| Crystal | Space group | Case | Theory | Calculated bandgap [eV] | measured |
|---|---|---|---|---|---|
| SiC | Cmmm | at 3 GPa | GFN1-xTB (tight binding) | 0.0 | SiC (2H, P63mc) at ambient pressure: band gap = 3.2 eV |
| lithium niobium oxide (Li3NbO4) | P2/c, monoclinic | - | HSE | 5.5 | - |
| KNaB2Cl8 | R-3, rhombohedral | - | r2SCAN+rVV10 | 6.7 | - |
| D019 Ti3Ga | P63/mmc | - | r2SCAN+rVV10 | 0.0 | - |
| barium tin oxide (Ba3SnO5) | P4/mmm, tetragonal | - | HSE | 4.1 | - |